Calculated properties

Crystal & Symmetry & Method & Remark & Result \\
\hline
Al$_2$GaN$_2$P & Cm & DFT-PBEsol & - & unit cell volume 327.0 Å³; number of formula units Z 4 \\
PdYbAs & P$\bar{6}$2m & DFT (r2SCAN) & doubtful: the pseudopotential, basis or grid may have caused an error & unit cell volume (9 atoms) 169.5 Å³ \\